[DFT (r2SCAN)] monoclinic ZrAu5 [C2/m, no. 12]: hull distance = 71 meV per atom, cohesion energy = 4.12 eV/atom, electronic density of states at the Fermi level N(EF) = 0.43 per eV per atom, unenhanced Sommerfeld coefficient γ = 6.06 mJ/(mol K²), density ρ = 16.32 g/cm³, spin-orbit-corrected formation energy per atom = -0.329 eV/atom
[r²SCAN+U] triclinic Li4V3(CO3)6 [P-1, no. 2]: hull distance = 36 meV per atom, electronic density of states at the Fermi level N(EF) = 0.19 per eV per atom, unenhanced Sommerfeld coefficient γ = 14.3 mJ/(mol K²), density ρ = 2.94 g/cm³
[DFT (r2SCAN)] cubic Rh3S4 [Fd-3m, no. 227]: hull distance = 72 meV per atom, cohesion energy = 4.57 eV/atom, electronic density of states at the Fermi level N(EF) = 0.34 per eV per atom, unenhanced Sommerfeld coefficient γ = 5.60 mJ/(mol K²), density ρ = 6.15 g/cm³
[DFT (r2SCAN)] tetragonal Sc4Pd3Cu [P4/mmm, no. 123]: hull distance = 0.0 meV per atom, cohesion energy = 4.79 eV/atom, electronic density of states at the Fermi level N(EF) = 0.58 per eV per atom, unenhanced Sommerfeld coefficient γ = 10.88 mJ/(mol K²), density ρ = 6.62 g/cm³